Simulation summary

Task: estimate the r2SCAN+rVV10 result for C$_{28}$H$_{24}$N$_2$O$_2$S in No. 5.
Answer: C$_{11}$ 22.5 GPa, C$_{12}$ 6.8 GPa, C$_{13}$ 10.8 GPa, C$_{22}$ 15.0 GPa, C$_{23}$ 10.1 GPa and C$_{33}$ 16.6 GPa

Q: What does r²SCAN give for Ni$_3$FeSe$_4$ in No. 215?
A: The C$_{11}$ is 77.3 GPa, the C$_{12}$ is 28.0 GPa and the C$_{44}$ is 16.8 GPa.